r2SCAN meta-GGA gives 119Sn Mössbauer spectroscopy of HfZn2Sn (P4/mmm) a Sn isomer shift relative to CaSnO3 or SnO2 of 1.73 mm/s, a Sn Mössbauer ΔE_Q of -1.58 mm/s, an EFG V_zz (Sn) of 19.0 ×10²¹ V/m² and an asymmetry parameter η of the Sn EFG tensor of 0.00. r2SCAN meta-GGA predicts that Ca2Mg2Zn (Cmc21) has an imaginary part of the interband dielectric function at 3 eV of 4.8 and an imaginary part of the interband dielectric function at 5 eV of 2.4.